formula  symmetry  case  theory  remark  average volume per atom [Å^3/atom]
GeSi13  Cm, monoclinic  -  r2SCAN  -  20.3
TiAl3Cu12  Fmm2, orthorhombic  [100] axis strained uniaxially by +1%  EAM (force field)  doubtful: it relaxed to a cell whose proportions differ from the given one's by over 8%  13.4
K2ZnP  R-3m  -  r2SCAN  -  37.6
CsLiHgSe2  I-4m2, tetragonal  -  LDA  -  26.0
Co4CuAg  P4/mmm, tetragonal  1/1 superlattice  WC  -  11.8
Sn4B2TeSe  P-6m2, hexagonal  -  LDA  -  19.9
Ta5Au  Cmmm  -  r2SCAN  -  17.7
Zr3NiIrAuAl3  P-6, hexagonal  -  r2SCAN  -  17.3
InGa3N4  Pmc2_1, orthorhombic  -  r2SCANh  -  12.2
Gd3Cu3Sb4  I-43d, cubic  -  r2SCAN  -  22.2
Pd2PtCu3  Cmmm, orthorhombic  -  r2SCAN  -  13.3
TiNbSn2As2  P4mm, tetragonal  ε_biax = +3% in the (001) plane  HSE06  -  20.5